Calculated properties

crystal & space group & system & expt. & functional & remark & calculated E$_{gap}$ [eV] \\
\hline
PdIn & P6$_{3}$/mmc & in the unit cell of AuIn & unstrained PdIn (B2, Pm-3m): band gap = 0 eV (a metal, no gap) & WC & - & 0.00 \\
C11H14N2O7S & P21 & - & - & HSE06 & - & 4.89 \\
Heusler LiAg2Sn & Fm-3m & - & - & r2SCAN & - & 0.00 \\
UHg$_2$RbCl$_6$ & P$\bar{3}$m1 & - & - & HSE06 & - & 2.39 \\
CaBe$_{2}$As$_{2}$ & P$\bar{3}$m1 & - & - & GW (G0W0@r²SCAN) & - & 1.58 \\
K$_{4}$BiSc$_{3}$O$_{8}$ & R$\bar{3}$m & - & - & HSE06 & - & 3.49 \\
CrTi2N3 & C2/m & - & - & r2SCAN & - & 0.00 \\
MgMn$_{4}$O$_{8}$ & Pc & - & - & HSE06 & - & 2.07 \\
WN & Cm & - & - & HSE06 & - & 0.00 \\
SrLa2PuAs4 & P2/m & - & - & HSE06 & - & 0.00 \\
HfSi & Pnma & in the unit cell of TiSi & - & r²SCAN+rVV10 & - & 0.00 \\
Na$_{5}$CrBr$_{8}$ & Cmmm & - & - & HSE06 & - & 3.32 \\
HfTaZr$_{2}$Ge$_{2}$ & P4mm & - & - & HSE06 & - & 0.00 \\
RhTiSbO$_{6}$ & P312 & - & - & HSE06 & - & 2.73 \\
Gd15MnO24 & C2 & - & - & HSE06 & - & 3.31 \\
Li$_{7}$Mg$_{5}$Ni$_{4}$Ag$_{2}$ & Cm & (001) plane strained biaxially by +1% & - & vdW-DF-C09 & - & 0.00 \\
Au5Zn4Pb & P4/mmm & on the lattice of Au5Zn4Ge & - & LAK & - & 0.00 \\
Sc$_{3}$In$_{2}$Ga$_{2}$N$_{7}$ & R3m & - & - & HSE06 & - & 2.86 \\
BaMnGe & P4/nmm & - & - & HSE06 & - & 0.00 \\
K3ErTm2Se6 & C2/m & - & - & r²SCAN+rVV10 & 4f levels left out & 2.29 \\
low-BaSi$_{2}$O$_{5}$ & - & - & - & HSE06 & - & 6.60 \\
SnPt$_{2}$Se$_{6}$ & P$\bar{3}$1m & atomically thin sheet, 1-layer & - & r2SCAN & - & 1.86 \\
Ag$_{2}$Al$_{2}$SnS$_{6}$ & C2/m & - & - & HSE06 & - & 2.43 \\
LiTl(BF4)2 & R-3 & - & - & HSE06 & - & 7.18 \\